Calculated properties

crystal & symmetry & case & theory & electronic heat capacity coefficient γ [mJ/(mol K²)] \\
\hline
Hf5Mn4Cu & P4/mmm & -1.2% uniaxial strain along [110] & PBEsol+DMFT & 44.19 \\